First-principles data

formula & space group & case & method & remark & emission width at 300 K (electron capture at charge -1) [eV] \\
\hline
RbYO2 & R-3m & Rb on Y's site & r2SCAN with HSE06 band edges & further charges may be stable & 0.58 \\